DFT results

We ran B3LYP on Lu$_2$Ge$_2$O$_7$ [No. 92] and found that its conventional cell volume is 570.7 Å³ and its number of formula units Z is 4.

We ran r2SCAN on CaAl$_2$C$_2$ [No. 139] and found that its unit cell volume (10 atoms) is 136.2 Å³ and its volume per atom is 13.62 Å³.

When AgZn2GaO4 [P2/m] is calculated with PBEsol, the cell volume V (Z = 1) is 90.11 Å³.

We ran Stillinger-Weber (force field) on Zn$_2$CdHgTe$_4$ [No. 121] and found that its cell volume V (16 atoms) is 495.8 Å³.

When NaFeBr4 [P4/mmm] is calculated with r2SCAN, the unit cell volume (Z = 1) is 209.3 Å³.

When MnCoNi$_2$ [No. 47] is calculated with MACE-MPA-0 (machine-learned potential), the volume of the unit cell (Z = 1) is 45.79 Å³.

We ran r2SCAN on Hf$_2$(CN$_2$)N$_2$ [No. 164] and found that its volume of the conventional unit cell is 85.82 Å³ and its number of formula units Z is 1.

We ran PBEsol on AgGeBi [No. 156] and found that its unit-cell volume is 68.70 Å³, its number of formula units Z is 1 and its volume per atom is 22.90 Å³.

We ran PBEsol on Mg$_3$ZnO$_4$ [No. 65] and found that its volume of the conventional unit cell is 151.1 Å³ and its number of atoms in the cell is 16.

We ran r²SCAN+U on AgNi$_2$O$_4$ [No. 166] and found that its conventional cell volume (hexagonal axes) is 453.2 Å³ and its number of atoms in the cell is 42.

When Hf$_2$Ta$_3$C$_3$F [No. 164] is calculated with r²SCAN+rVV10, the unit cell volume (Z = 2) is 238.5 Å³.

We ran PET-OMat-S (machine-learned potential) on β-TeO$_3$ and found that its unit cell volume (hexagonal axes, Z = 6) is 291.7 Å³.